Rb3Na2As4 [C2/m] was studied in r2SCAN+rVV10, where its unit-cell volume equals 564.5 Å³, its number of atoms in the cell equals 18 and its volume per atom equals 31.36 Å³.
Zr2Au4Ag3 [C2/m, No. 12] was studied in PBEsol, where its conventional cell volume equals 318.0 Å³, its number of formula units Z equals 2 and its volume per atom equals 17.66 Å³.